Simulation summary

When CsCl-type CsI (space group Pm-3m, cubic) is calculated with SevenNet-l3i5+D3(BJ) (machine-learned potential), the volume of the conventional unit cell is 94.83 Å³ and the number of formula units Z is 1. We ran MACE-MPA-0 (machine-learned potential) on InZnAgTi (space group Cmm2, orthorhombic) and found that its unit cell volume is 141.6 Å³, its number of formula units Z is 2 and its volume per atom is 17.70 Å³. We ran PBEsol on KTlOSe (space group Pmm2) and found that its unit cell volume is 108.1 Å³ and its number of formula units Z is 1. We ran PBEsol on Ag4Te3 (space group R-3m, rhombohedral) and found that its volume of the unit cell (hexagonal axes, Z = 3) is 492.6 Å³ and its volume per atom is 23.46 Å³. When Ba6TeSe3Cl2 (space group C2/m, monoclinic) is calculated with r²SCAN+rVV10, the cell volume V is 855.6 Å³ and the number of formula units Z is 2. When AlNi9Mn2 (space group P4/mmm, tetragonal) is calculated with r2SCAN, the unit cell volume (12 atoms) is 133.1 Å³. We ran PBEsol on NaAgTa2O6 (space group R3) and found that its unit-cell volume (hexagonal axes, 30 atoms) is 358.0 Å³. When Rb2CeMnO4 (space group P2/m) is calculated with r²SCAN+U, the cell volume V (8 atoms) is 132.6 Å³. We ran PBEsol on TlMgAsCl6 (space group P312, trigonal) and found that its cell volume (Z = 1) is 251.8 Å³ and its volume per atom is 27.98 Å³. When AuInTe2 (space group I-42d) is calculated with SevenNet-0 (machine-learned potential), the volume of the unit cell (Z = 4) is 557.9 Å³. We ran PBEsol on SnInAl2Cu2Sc2 (space group Cmmm, orthorhombic) and found that its volume of the unit cell is 278.4 Å³, its number of formula units Z is 2 and its volume per atom is 17.40 Å³. When AlZn2PdLa (space group Imm2, orthorhombic) is calculated with r2SCAN, the conventional cell volume (Z = 2) is 197.0 Å³. When θ-CuAl2 is calculated with EAM (force field), the unit cell volume is 176.6 Å³ and the number of atoms in the cell is 12. We ran PET-OMat-S (machine-learned potential) on HfWSi (space group Ima2) and found that its cell volume is 197.0 Å³, its number of formula units Z is 4 and its volume per atom is 16.42 Å³. We ran PBEsol on L12 Ni3Pt (space group Pm-3m) and found that its volume of the unit cell is 46.61 Å³ and its number of atoms in the cell is 4. We ran EAM (force field) on Ni2Co7 (space group P-31m, trigonal) and found that its unit cell volume (9 atoms) is 103.7 Å³.